First-principles data

| formula | symmetry | system | theory | result |
|---|---|---|---|---|
| KCdI₃ (potassium cadmium iodide) | Cmcm | temperature: 300 | PET-OMAD, anharmonic (SCPH) (on a structure that the potential relaxed and DFT didn't) | minimum static SCPH frequency in the supercell at 300 K with a machine-learning interatomic potential 17 cm-1; SCPH static frequency of the lowest cell-doubling phonon at 300 K with an MLIP 17 cm-1; F_vib(300 K, SCPH, MLIP) -88.5 meV/atom; onset temperature of phonon stability (SCPH, ML potential) 0.0 K |
| Sr2Y2P3H | R-3m | temperature: 300 | PET-OMat, anharmonic (SCPH), on a structure that the potential relaxed and DFT didn't | minimum static SCPH frequency in the supercell at 300 K with a machine-learning interatomic potential 19 cm-1; SCPH static frequency of the lowest cell-doubling phonon at 300 K with an MLIP 19 cm-1; SCPH anharmonicity score at 300 K computed with a machine-learned interatomic potential 0.22; F_vib(300 K, SCPH, MLIP) -7.6 meV/atom; onset temperature of phonon stability (SCPH, ML potential) 0.0 K |
| cubic RbGeBr₃ | Pm3̄m | temperature: 300 | PET-OMAD, anharmonic (SCPH) (on a structure that the potential relaxed and DFT didn't) | minimum static SCPH frequency in the supercell at 300 K with a machine-learning interatomic potential -9 cm-1; SCPH static frequency of the lowest cell-doubling phonon at 300 K with an MLIP -9 cm-1; static SCPH frequency of the lowest zone-center optical mode (when polar) at 300 K using an MLIP 31 cm-1; SCPH anharmonicity score at 300 K computed with a machine-learned interatomic potential 0.56; onset temperature of phonon stability (SCPH, ML potential) 420 K |
| HgIn₂S₄ (mercury indium sulfide) | Fd3̄m | temperature: 300 | PET-OMAD, anharmonic (SCPH), on a structure that the potential relaxed and DFT didn't | minimum static SCPH frequency in the supercell at 300 K with a machine-learning interatomic potential 30 cm-1; SCPH static frequency of the lowest cell-doubling phonon at 300 K with an MLIP 30 cm-1; static SCPH frequency of the lowest zone-center optical mode (when polar) at 300 K using an MLIP 43 cm-1; F_vib(300 K, SCPH, MLIP) -26.0 meV/atom; onset temperature of phonon stability (SCPH, ML potential) 0.0 K |
| TlBaBiSnTe5 | Cmc21 | temperature: 300 | PET-MAD, anharmonic (SCPH), on a structure that the potential relaxed and DFT didn't | minimum static SCPH frequency in the supercell at 300 K with a machine-learning interatomic potential 11 cm-1; SCPH static frequency of the lowest cell-doubling phonon at 300 K with an MLIP 11 cm-1; SCPH anharmonicity score at 300 K computed with a machine-learned interatomic potential 0.27; F_vib(300 K, SCPH, MLIP) -85.2 meV/atom; onset temperature of phonon stability (SCPH, ML potential) 0.0 K |
| CaNiF₆ (calcium nickel fluoride) | Fm3̄m | temperature: 300 | PET-OMat, anharmonic (SCPH) (on a structure that the potential relaxed and DFT didn't) | minimum static SCPH frequency in the supercell at 300 K with a machine-learning interatomic potential -37 cm-1; SCPH static frequency of the lowest cell-doubling phonon at 300 K with an MLIP -36 cm-1; SCPH anharmonicity score at 300 K computed with a machine-learned interatomic potential 0.34; onset temperature of phonon stability (SCPH, ML potential) 1070 K |
| NaSnSb (sodium tin antimonide) | P6₃mc | temperature: 300 | PET-OMAD, anharmonic (SCPH) (on a structure that the potential relaxed and DFT didn't) | minimum static SCPH frequency in the supercell at 300 K with a machine-learning interatomic potential 10 cm-1; SCPH static frequency of the lowest cell-doubling phonon at 300 K with an MLIP 10 cm-1; SCPH anharmonicity score at 300 K computed with a machine-learned interatomic potential 1.48; F_vib(300 K, SCPH, MLIP) -66.3 meV/atom |
| RaPb₂F₆ (radium lead fluoride) | Immm | temperature: 300 | PET-MAD, anharmonic (SCPH), on a structure that the potential relaxed and DFT didn't | minimum static SCPH frequency in the supercell at 300 K with a machine-learning interatomic potential 17 cm-1; SCPH static frequency of the lowest cell-doubling phonon at 300 K with an MLIP 28 cm-1; SCPH anharmonicity score at 300 K computed with a machine-learned interatomic potential 0.46; F_vib(300 K, SCPH, MLIP) -37.8 meV/atom; onset temperature of phonon stability (SCPH, ML potential) 0.0 K |
| galena (PbS) | Fm-3m | temperature: 300 | PET-MAD, anharmonic (SCPH), on a structure that the potential relaxed and DFT didn't | minimum static SCPH frequency in the supercell at 300 K with a machine-learning interatomic potential 27 cm-1; SCPH static frequency of the lowest cell-doubling phonon at 300 K with an MLIP 41 cm-1; static SCPH frequency of the lowest zone-center optical mode (when polar) at 300 K using an MLIP 82 cm-1; anharmonicity score σ^A with quantum zero-point fluctuations at 300 K from SCPH using an MLIP 0.38; F_vib(300 K, SCPH, MLIP) -63.3 meV/atom; onset temperature of phonon stability (SCPH, ML potential) 0.0 K |
| Na-Al-Sn compound NaAlSn | P4/nmm | temperature: 300 | PET-OMAD, anharmonic (SCPH) (on a structure that the potential relaxed and DFT didn't) | minimum static SCPH frequency in the supercell at 300 K with a machine-learning interatomic potential 28 cm-1; SCPH static frequency of the lowest cell-doubling phonon at 300 K with an MLIP 28 cm-1; SCPH anharmonicity score at 300 K computed with a machine-learned interatomic potential 0.28; F_vib(300 K, SCPH, MLIP) -38.5 meV/atom; onset temperature of phonon stability (SCPH, ML potential) 0.0 K |
| AlWO₄ (aluminum tungsten oxide) | C2/m | temperature: 300 | PET-MAD, anharmonic (SCPH), on a structure that the potential relaxed and DFT didn't | minimum static SCPH frequency in the supercell at 300 K with a machine-learning interatomic potential 66 cm-1; SCPH static frequency of the lowest cell-doubling phonon at 300 K with an MLIP 84 cm-1; SCPH anharmonicity score at 300 K computed with a machine-learned interatomic potential 0.19; F_vib(300 K, SCPH, MLIP) 64.8 meV/atom; onset temperature of phonon stability (SCPH, ML potential) 0.0 K |
| PbBrCl | F4̄3m | temperature: 300 | PET-OMAD, anharmonic (SCPH) (on a structure that the potential relaxed and DFT didn't) | minimum static SCPH frequency in the supercell at 300 K with a machine-learning interatomic potential 4 cm-1; SCPH static frequency of the lowest cell-doubling phonon at 300 K with an MLIP 14 cm-1; static SCPH frequency of the lowest zone-center optical mode (when polar) at 300 K using an MLIP 58 cm-1; SCPH anharmonicity score at 300 K computed with a machine-learned interatomic potential 0.51; F_vib(300 K, SCPH, MLIP) -77.8 meV/atom |
| LiYSe₂ (lithium yttrium selenide) | R3̄m | temperature: 300 | PET-OMAD, anharmonic (SCPH) (on a structure that the potential relaxed and DFT didn't) | minimum static SCPH frequency in the supercell at 300 K with a machine-learning interatomic potential 22 cm-1; SCPH static frequency of the lowest cell-doubling phonon at 300 K with an MLIP 32 cm-1; SCPH anharmonicity score at 300 K computed with a machine-learned interatomic potential 0.26; F_vib(300 K, SCPH, MLIP) -28.5 meV/atom; onset temperature of phonon stability (SCPH, ML potential) 0.0 K |
| AlSrSiH | P3m1 | temperature: 300 | PET-OMAD, anharmonic (SCPH), on a structure that the potential relaxed and DFT didn't | minimum static SCPH frequency in the supercell at 300 K with a machine-learning interatomic potential 49 cm-1; SCPH static frequency of the lowest cell-doubling phonon at 300 K with an MLIP 88 cm-1; static SCPH frequency of the lowest zone-center optical mode (when polar) at 300 K using an MLIP 152 cm-1; SCPH anharmonicity score at 300 K computed with a machine-learned interatomic potential 0.31; F_vib(300 K, SCPH, MLIP) 38.6 meV/atom; onset temperature of phonon stability (SCPH, ML potential) 0.0 K |
| Mg3SiTe | R3m | temperature: 300 | PET-MAD, anharmonic (SCPH), on a structure that the potential relaxed and DFT didn't | minimum static SCPH frequency in the supercell at 300 K with a machine-learning interatomic potential 29 cm-1; SCPH static frequency of the lowest cell-doubling phonon at 300 K with an MLIP 29 cm-1; static SCPH frequency of the lowest zone-center optical mode (when polar) at 300 K using an MLIP 72 cm-1; anharmonicity score σ^A with quantum zero-point fluctuations at 300 K from SCPH using an MLIP 0.24; F_vib(300 K, SCPH, MLIP) -8.7 meV/atom; onset temperature of phonon stability (SCPH, ML potential) 0.0 K |